Simulation summary

crystal, method, remark, computed E_Tauc [eV], refractive index at 633 nm
amorphous silicon calcium aluminum oxynitride (Si0.69Ca0.22Al0.09O0.503N0.821), r²SCAN with HSE06's shift, a learned potential made the glass, 4.634, 1.869
amorphous Al0.64Y0.18Si0.11Ti0.07O1.59, r²SCAN with HSE06's shift, a learned potential made the glass, 4.831, 1.760
amorphous Al0.75Ba0.2Si0.05O1.42, r²SCAN with HSE06's shift, a learned potential made the glass, 5.752, 1.667
amorphous Zr0.42Hf0.26Si0.19La0.13O1.94, r²SCAN with HSE06's shift, a learned potential made the glass, 5.464, 2.008